orthorhombic titania (TiO2) in Pnma, (010)-oriented surface, 5.5 Å film / RPBE+U / surface EA: 3.55 eV; vs expt.: TiO2 (rutile, P42/mnm): surface electron affinity = 4 eV
hafnium diselenide (HfSe2), 2D form, two layers, turned 180°, Se over Se / r²SCAN / EA: 5.08 eV
monoclinic CuInSSe in Cc, (010)-oriented surface, 8.1 Å film / GGA-PBE / surface EA: 4.41 eV
lautite (CuAsS) in Pnma, (100) surface, 5.6 Å film / PBE+D3 / surface EA: 4.15 eV
BaHCl, (100) film, about 9 Å thick, with Sr for the outermost Ba / LAK / EA: 1.36 eV
monoclinic ordered GaAs0.5P0.5 in Cm, (010)-oriented surface, 5.9 Å film / HSE06@PBE / surface EA: 4.30 eV
rhombohedral La2FeAlO6 in R-3, (11-20)-oriented surface, 11.1 Å film / r²SCAN (remark: not the ground state) / surface EA: 4.11 eV
BiSbSe2Te, sheet, two layers, turned 180°, Se over Sb / PBE+D3 / EA: 4.67 eV
tetragonal MgZn2S2Se in I-4m2, (100)-oriented surface, 4.0 Å film / HSE06@PBE / surface EA: 3.01 eV
Zn2SiO4 in Pbam, (010) surface, 4.7 Å film / r²SCAN / surface EA: 3.08 eV
trigonal ordered Ga0.5Al0.5N in P3m1, (11-20)-oriented surface, 9.5 Å film / LDA / surface EA: 3.89 eV
ordered GaSe0.625Te0.125S0.25, 2D form / HSE06@PBE (remark: doubtful) / EA: 3.39 eV
hexagonal boron nitride (BN) in P-6m2, 2D form, 2 layers / revTPSS (remark: doubtful) / surface EA: 1.24 eV; vs expt.: BN (cubic, F-43m): surface electron affinity = -0.3 eV
rhombohedral LaYGeI2 in R3m, 2D form, 2 layers / PBE+D3(BJ) (remark: doubtful) / surface EA: 4.72 eV
CdBr2, sheet / r²SCAN / EA: 3.66 eV
SnPbSSe, sheet / LDA / EA: 3.48 eV
InGaSe2, sheet / LDA (remark: doubtful) / EA: 4.55 eV
rhombohedral B2NP in R3m, (11-20)-oriented surface, 8.6 Å film / SCAN / surface EA: 4.49 eV
gallium(III) oxide (Ga2O3), thin film exposing the (100) face, about 12 Å thick, with In for the outermost Ga / HSE06@PBE / EA: 3.90 eV
tetragonal Li3PS2Se2 in P-421m, (100)-oriented surface, 9.2 Å film / GGA-PBE / surface EA: 3.89 eV
CrPCl, 2D form / LDA (remark: doubtful) / EA: 5.73 eV
wurtzite ZnS in P63mc, (10-10) surface, 6.5 Å film / LDA / surface EA: 3.73 eV; vs expt.: ZnS (phase not stated): surface electron affinity = 4 eV
3R-MoSSe in R3m, 2D form, 2 layers / PBE+D3(BJ) (remark: doubtful) / surface EA: 3.57 eV
In2GaAlSb4 in Cm, (010) surface, 9.1 Å film / GGA-PBE / surface EA: 3.89 eV
orthorhombic ordered Sn0.5Ge0.5S in Pmc21, 2D form, 5 layers / rVV10 (remark: doubtful) / surface EA: 3.36 eV
wurtzite cadmium telluride in P63mc, (11-20)-oriented surface, 14.0 Å film / RPBE+D3 / surface EA: 3.90 eV; vs expt.: CdTe (F-43m): surface electron affinity = 4.28 eV (p-type)
Bi2SeTe2, 2D form, two layers, turned 180°, Te over Se / PBE+D3 (remark: doubtful) / EA: 4.49 eV
monoclinic InAl2AsBi2 in Cm, (010)-oriented surface, 4.5 Å film / GGA-PBEsol / surface EA: 3.40 eV
rhombohedral ordered In0.5Ga0.25Al0.25N in R3m, (11-20)-oriented surface, 8.3 Å film / SCAN / surface EA: 4.50 eV
Zr3Cl4F2, 2D form, +1.5% uniaxial strain in its plane, at right angles to a shortest lattice vector, other dimensions held / HSE06@PBE / EA: 2.45 eV
K2Au2GeSe4, (010) film, about 10 Å thick (on the ordered crystal's own axes), with S for the outermost Se / r²SCAN / EA: 3.51 eV
tetragonal calcium molybdate (CaMoO4) in I41/a, (001)-oriented surface, 5.5 Å film / GGA-PBE / surface EA: 3.45 eV